## SiS (Cmc21), (010) surface
r2SCAN+rVV10 results
surface semilocal electron affinity: 4.77 eV
surface semilocal ionisation energy: 5.02 eV

## film of TaIr₃ (110) on CaBr₂ (010)
r2SCAN+rVV10 results
remark: this method failed a lab check: work of separation
work of separation: 0.89 J/m²

## Bi₈Rh₃Fe (Cm)
r2SCAN+rVV10 results
volume: 24.5 Å³ per atom

## PaYCa₂O₆ (R3)
r2SCAN results
mean Bader basin volume (Ca): 12.3 Å³
mean Bader basin volume (Y): 12.8 Å³
mean Bader basin volume (Pa): 16.0 Å³
mean Bader basin volume (O): 15.9 Å³

## SnAg₂Sc₃ (Cmmm)
r2SCAN results
mean Bader charge (Sc): 1.48 e
mean Bader charge (Ag): -1.45 e
mean Bader charge (Sn): -1.56 e

## Se₀.₄₈Sb₀.₃₅Ge₀.₁₇ glass
r2SCAN+rVV10 results
remark: a learned potential made the glass
density: 5.13 g/cm³

## NbCu3 (Pm-3m), on the lattice of NbRu3
r2SCAN results
mean Fermi velocity: 3.242 10⁵ m/s
spin polarisation near the Fermi level: -24.78 %

## PtCaSr₂ (Cmcm)
r2SCAN+rVV10 results
electrons per atom (filled shells, Pt 5d): 9.6
band centre from the Fermi level (filled shells, Pt 5d): -3.03 eV

## Y₂CS (P6₃/mmc)
r2SCAN results
electron mass (in the ab plane): 0.22 m_e
electron mass (along c): 0.64 m_e

## VZr₂Ba₃O₉ (C2/m)
r2SCAN+U results
distance to the next valence band of its spin: 1.04 eV

## BaSc₂Se₄O₁₂ (P1̄)
r2SCAN results
calculated band gap: 4.53 eV

## Cr2RuSb6 (P21/c)
r2SCAN+rVV10 results
density: 7.76 g/cm³
energy above competing phases: 20 meV/atom
cohesive energy: 3.58 eV/atom
states at Fermi level: 0.07 per eV per atom

## Ga₃InP₂As₂ (R3m)
PBEsol results
remark: doubtful
lattice thermal conductivity along the c axis at 300 K: 12.06 W/(m K)

## AgCuTh₂As₂O₂ (P4̄m2)
OFR2 results
reflectance at 589 nm: 46.67 %
refractive index at 589 nm: 4.684
extinction coefficient at 589 nm: 1.681
refractive index at 193 nm: 2.176
extinction coefficient at 193 nm: 1.715

## Mo₃ZrRb₂O₁₂ (C2/c)
r2SCAN results
energy above hull: 4 meV/atom
cohesive energy: 5.69 eV/atom
density: 3.72 g/cm³

## In₂BiSe₄ (P4/nnc), iodine incorporated on the selenium sublattice, at the chemical potential limit most favorable to the defect
r2SCAN+rVV10 with HSE06 band edges results
remark: further charges may be stable
formation energy with Fermi level in mid gap: 0.93 eV

## Ag₂InYSr₂Se₆ (Cm)
r2SCAN results
lowest optical phonon at the zone centre (negative if imaginary): 20.21 cm⁻¹

## Rb₂Te₅ (C2/m)
r2SCAN results
lowest optical phonon at the zone centre (negative if imaginary): 42.83 cm⁻¹

## Ce₄NaS₅ (I4/m)
r2SCAN results
field gradient Vzz (Na): -0.21 ×10²¹ V/m²
field gradient's asymmetry (Na): 0.00
quadrupole coupling size (Na): 0.534 MHz
highest NQR line (Na): 0.267 MHz

## PbCd2ZnSe4 (Cm), +0.8% biaxial strain in the (010) plane
r2SCAN results
volume: 29.1 Å³ per atom

## V2SnC (R-3m)
r2SCAN results
wavelength (dip in reflectance): 420 nm
reflectance (dip in reflectance): 44 %

## Hf₂SiN (Immm)
PET-OMat-S (machine-learned potential) results
volume: 15.3 Å³ per atom

## sillenite-type TiBi₁₂O₂₀, tin incorporated on the bismuth sublattice, at the chemical potential limit most favorable to the defect
r2SCAN with HSE06 band edges results
formation energy with Fermi level at valence band top (charge 0): 1.89 eV
formation energy with Fermi level at valence band top (charge -1): 3.65 eV

## MnPt2Zn (I4/mmm)
r2SCAN results
states at Fermi level with spin-orbit coupling: 0.20 per eV per atom
cohesive energy with spin-orbit coupling: 4.42 eV/atom

## GaNiHf₄ (I422)
r2SCAN results
electrons per atom (filled shells, Hf 5d): 3.0
band centre from the Fermi level (filled shells, Hf 5d): -1.59 eV
electrons per atom (filled shells, Ni 3d): 8.8
band centre from the Fermi level (filled shells, Ni 3d): -2.30 eV
electrons per atom (filled shells, Ga 4s): 1.1
band centre from the Fermi level (filled shells, Ga 4s): -7.11 eV

## AlVO3 (P21/m)
r2SCAN+U results
quadrupole coupling size (V): 7.71 MHz
highest NQR line (V): 1.62 MHz

## MnTl₃Na₃I₈ (R3̄m)
r2SCAN+U+rVV10 results
electrons per atom (filled shells, Tl 6s): 2.0
band centre from the valence band top (filled shells, Tl 6s): -4.17 eV
electrons per atom (filled shells, Tl 6p): 0.9
electrons per atom (filled shells, Mn 3d): 5.2
band centre from the valence band top (filled shells, Mn 3d): -4.10 eV
electrons per atom (filled shells, I 5p): 5.5

## BaIr2Sn2 (I4/mmm)
PBEsol results
lowest optical phonon at the zone centre (negative if imaginary): 73.27 cm⁻¹

## CdRhKH₆ (P312)
r2SCAN results
formation energy: -0.22 eV per atom

## trirhenium nonaiodide (ReI₃) (P2₁/m), oxygen incorporated on the iodine sublattice, 2e site (0.46, 0.25, 0.56)
r2SCAN+rVV10 with HSE06 band edges results
unpaired electrons (charge 0): 1
unpaired electrons (charge -1): 0.00

## ZrIn₃Se₆ (P2₁/m)
r2SCAN+rVV10 results
mean Bader charge (In): 1.01 e
mean Bader charge (Zr): 2.00 e
mean Bader charge (Se): -0.84 e

## Hf₃MnN₄ (I4/mmm)
r2SCAN results
mean Bader basin volume (Mn): 9.3 Å³
mean Bader basin volume (Hf): 10.8 Å³
mean Bader basin volume (N): 12.4 Å³